Simulation summary

Task: estimate the DFT (r2SCAN) result for Sc₃MgPt₂ [Pmc2₁, #26] (remark: metallic, and in good metals electrons carry most of the heat).
Answer: Pugh ratio (K/G) 4.32, longitudinal wave speed c_L 3.98 km s⁻¹, transverse elastic wave velocity v_t 1.67 km s⁻¹, average sound velocity 1.89 km s⁻¹, T_Debye 208 K and κ_L,min 0.55 W/mK

Task: estimate the DFT (r2SCAN) result for YSbO₄ [P-1, #2].
Answer: Pugh ratio (K/G) 2.37, longitudinal wave speed c_L 6.41 km s⁻¹, transverse elastic wave velocity v_t 3.33 km s⁻¹, average sound velocity 3.73 km s⁻¹, T_Debye 478 K and κ_L,min 1.4 W/mK

Task: estimate the r²SCAN+U result for Ba₂BiFeO₆ [Fm-3m, #225].
Answer: Pugh ratio (K/G) 1.68, longitudinal wave speed c_L 5.82 km s⁻¹, transverse elastic wave velocity v_t 3.35 km s⁻¹, average sound velocity 3.72 km s⁻¹, T_Debye 458 K and κ_L,min 1.2 W/mK

Task: estimate the DFT (r2SCAN) result for ScAuIn₂ [I4/mmm, #139] (remark: metallic, and in good metals electrons carry most of the heat).
Answer: Pugh ratio (K/G) 2.57, longitudinal wave speed c_L 3.65 km s⁻¹, transverse elastic wave velocity v_t 1.85 km s⁻¹, average sound velocity 2.07 km s⁻¹, T_Debye 223 K and κ_L,min 0.54 W/mK

Task: estimate the DFT (r2SCAN) result for CeNiP [P6₃/mmc, #194] (remark: metallic, and in good metals electrons carry most of the heat).
Answer: Pugh ratio (K/G) 1.68, longitudinal wave speed c_L 5.21 km s⁻¹, transverse elastic wave velocity v_t 3.00 km s⁻¹, average sound velocity 3.33 km s⁻¹, T_Debye 378 K and κ_L,min 0.91 W/mK

Task: estimate the DFT (r2SCAN) result for V6AuGa [Pm-3] (remark: metallic, and in good metals electrons carry most of the heat).
Answer: Pugh ratio (K/G) 1.86, longitudinal wave speed c_L 5.51 km s⁻¹, transverse elastic wave velocity v_t 3.08 km s⁻¹, average sound velocity 3.43 km s⁻¹, T_Debye 422 K and κ_L,min 1.1 W/mK

Q: What does DFT (r2SCAN) give for YNiZn2 [Cmcm] (remark: metallic, and in good metals electrons carry most of the heat)?
A: The Pugh ratio (K/G) is 2.89, the longitudinal wave speed c_L is 4.39 km s⁻¹, the transverse elastic wave velocity v_t is 2.13 km s⁻¹, the average sound velocity is 2.40 km s⁻¹, the T_Debye is 279 K and the κ_L,min is 0.74 W/mK.

Task: estimate the DFT (r2SCAN) result for La₂Zn₂N₃ [C2/m, #12] (remark: metallic, and in good metals electrons carry most of the heat).
Answer: Pugh ratio (K/G) 1.64, longitudinal wave speed c_L 5.76 km s⁻¹, transverse elastic wave velocity v_t 3.34 km s⁻¹, average sound velocity 3.71 km s⁻¹, T_Debye 445 K and κ_L,min 1.1 W/mK

Q: What does DFT (r2SCAN) give for In₇GeIrO₈ [F-43m, #216]?
A: The Pugh ratio (K/G) is 2.55, the longitudinal wave speed c_L is 5.18 km s⁻¹, the transverse elastic wave velocity v_t is 2.63 km s⁻¹, the average sound velocity is 2.95 km s⁻¹, the T_Debye is 353 K and the κ_L,min is 0.94 W/mK.

Q: What does r²SCAN+U give for La2CuFeO6 [P21/c]?
A: The Pugh ratio (K/G) is 2.09, the longitudinal wave speed c_L is 6.26 km s⁻¹, the transverse elastic wave velocity v_t is 3.38 km s⁻¹, the average sound velocity is 3.77 km s⁻¹, the T_Debye is 493 K and the κ_L,min is 1.4 W/mK.

Task: estimate the DFT (r2SCAN) result for V₁₂FeSi₃ [Pmmm, #47] (remark: metallic, and in good metals electrons carry most of the heat).
Answer: Pugh ratio (K/G) 1.97, longitudinal wave speed c_L 7.34 km s⁻¹, transverse elastic wave velocity v_t 4.04 km s⁻¹, average sound velocity 4.50 km s⁻¹, T_Debye 575 K and κ_L,min 1.6 W/mK

Task: estimate the r²SCAN+rVV10 result for NaBr·2H₂O [P2₁/c, #14].
Answer: Pugh ratio (K/G) 3.09, longitudinal wave speed c_L 3.55 km s⁻¹, transverse elastic wave velocity v_t 1.69 km s⁻¹, average sound velocity 1.90 km s⁻¹, T_Debye 243 K and κ_L,min 0.71 W/mK

Task: estimate the DFT (r2SCAN) result for Mg2NiZn2 [C2/c] (remark: metallic, and in good metals electrons carry most of the heat).
Answer: Pugh ratio (K/G) 2.52, longitudinal wave speed c_L 4.73 km s⁻¹, transverse elastic wave velocity v_t 2.41 km s⁻¹, average sound velocity 2.70 km s⁻¹, T_Debye 320 K and κ_L,min 0.84 W/mK

Q: What does DFT (r2SCAN) give for La₃MgAg₄ [P4/mmm, #123] (remark: metallic, and in good metals electrons carry most of the heat)?
A: The Pugh ratio (K/G) is 4.99, the longitudinal wave speed c_L is 3.11 km s⁻¹, the transverse elastic wave velocity v_t is 1.24 km s⁻¹, the average sound velocity is 1.40 km s⁻¹, the T_Debye is 142 K and the κ_L,min is 0.36 W/mK.

Q: What does r²SCAN+rVV10 give for Ba₃OSeS [P2₁/m, #11]?
A: The Pugh ratio (K/G) is 1.61, the longitudinal wave speed c_L is 3.21 km s⁻¹, the transverse elastic wave velocity v_t is 1.87 km s⁻¹, the average sound velocity is 2.07 km s⁻¹, the T_Debye is 191 K and the κ_L,min is 0.37 W/mK.

Task: estimate the DFT (r2SCAN) result for SrTiN2 [P4/nmm].
Answer: Pugh ratio (K/G) 2.33, longitudinal wave speed c_L 6.63 km s⁻¹, transverse elastic wave velocity v_t 3.47 km s⁻¹, average sound velocity 3.88 km s⁻¹, T_Debye 474 K and κ_L,min 1.3 W/mK